Computed values

* orthorhombic SrCu5Al7 [Imm2, orthorhombic]: DFT-r2SCAN formation energy per atom -0.27 eV per atom
* tetragonal V2AuSn [I4/mmm, tetragonal]: DFT-r2SCAN bare conduction-electron plasma energy Ep 3.59 eV, minimum principal-axis bare plasma energy ħω_p,min 3.54 eV, lowest-energy plasmon 14.43 eV, solar absorptance at zero transmittance 50 %, light transmittance τv of a 10 nm layer 20 %, spectral width of the indefinite-permittivity range 0.00 eV